Computed values

F7LiV2 (C2/c) was studied in r2SCAN+U, where its calculated electronic band gap of the fully Li-deintercalated structure equals 0.26 eV.

Within r2SCAN+U, CoF7LiV (P-1) (element: Li) is found to have a calculated electronic band gap of the fully Li-deintercalated structure of 1.28 eV.